{"compound": "LiLaTe2", "space_group": "P3m1", "method": "PBEsol", "formation energy [eV per atom]": -1.3}
{"compound": "orthorhombic Nb13In3", "space_group": "Amm2", "method": "r²SCAN", "remark": "metallic, and in good metals electrons carry most of the heat", "bulk over shear modulus": 3.73, "longitudinal sound speed [km/s]": 4.97, "transverse sound speed [km/s]": 2.21, "mean sound speed [km/s]": 2.49, "Debye temperature [K]": 279, "minimum lattice thermal conductivity [W/(m K)]": 0.74}
{"compound": "Al2Se3", "space_group": "Imm2", "system": "at 600 K", "method": "r2SCAN+rVV10", "median free path (heat carriers) [nm]": 21, "median speed (heat carriers) [km/s]": 2.2, "median lifetime (heat carriers) [ps]": 9.4}
{"compound": "monoclinic BaAg2GeSe2S2", "space_group": "C2", "method": "r2SCAN+rVV10 shifted to the HSE06 gap", "calculated onset above band gap [eV]": 1.31, "onset of direct absorption at 10 per μm [eV]": 3.18, "direct absorption at 589 nm [per μm]": 0.32, "efficiency of an ideal solar cell 0.5 μm thick by direct absorption [%]": 9.4}
{"compound": "Fe(SeO3)F", "space_group": "P21/c", "method": "r2SCAN+U", "formation energy [eV per atom]": -1.5}
{"compound": "triclinic Ti2O(PO4)2", "space_group": "P-1", "system": "(1 0 0) face, outermost layer O, subsurface O, from the bulk band edges", "method": "HSE06", "surface electron affinity [eV]": 5.2}
{"compound": "CaHfS3", "space_group": "Pnma", "system": "Mn on Hf's site", "method": "r2SCAN with HSE06 band edges", "remark": "further charges may be stable", "zero phonon line (electron capture at charge -1) [eV]": 1.32, "relaxation energy (electron capture at charge -1) [eV]": 0.49, "mean phonon energy (electron capture at charge -1) [meV]": 37, "lower bound on the Huang Rhys factor (electron capture at charge -1)": 13.2, "classical barrier to nonradiative capture (electron capture at charge -1) [eV]": 0.35, "emission peak if radiative (electron capture at charge -1) [eV]": 0.83}
{"compound": "amorphous Ge6Te77S17", "method": "r2SCAN+rVV10", "remark": "a learned potential made the glass; the alloy has partly unmixed; its conductivities tend to be high", "Cahill-Pohl minimum thermal conductivity at 300 K [W/(m K)]": 0.23, "Cahill-Pohl minimum thermal conductivity at high temperature [W/(m K)]": 0.24, "longitudinal speed of sound [km/s]": 2.19, "transverse speed of sound [km/s]": 1.16}
{"compound": "orthorhombic LiMn4O8", "space_group": "P212121", "method": "r2SCAN+U", "largest spin moment within a sphere [μB]": 3.36, "mean spin splitting in the top 1 eV of filled states [eV]": 0.013, "mean spin splitting in the bottom 1 eV of empty states [eV]": 0.011}
{"compound": "monoclinic Ag2P2O5F2", "space_group": "C2/c", "system": "free holes", "method": "r2SCAN + spin-orbit coupling", "remark": "The holes are so heavy that they may hop rather than move in bands, which the calculation assumes", "highest power factor over relaxation time (300 K) [×10¹⁰ W/(m K² s)]": 8.4, "highest power factor over relaxation time (600 K) [×10¹⁰ W/(m K² s)]": 11, "highest power factor over relaxation time (900 K) [×10¹⁰ W/(m K² s)]": 11}
{"compound": "K2AuBrCl3", "space_group": "Amm2", "method": "PBEsol", "remark": "doubtful: a missing or small moment may come from starting with too little spin, or none", "calculated band gap [eV]": 0.0}
{"compound": "rhombohedral Bi3P", "space_group": "R3m", "method": "r2SCAN+rVV10", "absorption of a small sphere in water (400 to 700 nm) [μm²/μm³]": 7.6, "absorption of a small sphere in water (700 to 1350 nm) [μm²/μm³]": 2.3}
{"compound": "AgNiF3", "space_group": "R-3", "method": "r2SCAN+U", "field gradient Vzz (F) [×10²¹ V/m²]": -6.51, "field gradient's asymmetry (F)": 0.25}
{"compound": "cubic Na3AgCl3Br", "space_group": "Pm-3m", "method": "AM05", "formation energy [eV per atom]": -1.3}
{"compound": "orthorhombic MgZn2Te2S", "space_group": "Imm2", "method": "r2SCAN+rVV10", "volume [Å³ per atom]": 26}
{"compound": "cubic La5Mg2Ru3", "space_group": "I213", "method": "r²SCAN", "reflectance (450 nm) [%]": 58, "reflectance (550 nm) [%]": 56, "reflectance (633 nm) [%]": 55, "reflectance (650 nm) [%]": 55}